First-principles data

compound & symmetry & case & method & average O 1s screening shift [eV] \\
\hline
TlVO3 & Pbcm & element: O & r²SCAN & 1.08 \\
Li4O(SO4) & F-43m & element: O & r²SCAN & 3.21 \\